Calculated properties

crystal & space group & theory & result \\
\hline
MgSn2Te3 & Fddd & r2SCAN+rVV10 & distance to the convex hull 38 meV per atom; cohesive energy 3.20 eV per atom; calculated density 5.94 g/cm^3; energy of formation including the spin-orbit interaction -0.482 eV per atom \\
La$_{2}$OSeCl$_{2}$ & Pmc2$_{1}$ & r2SCAN & distance to the convex hull 80 meV per atom; cohesive energy 5.59 eV per atom; calculated density 5.15 g/cm^3 \\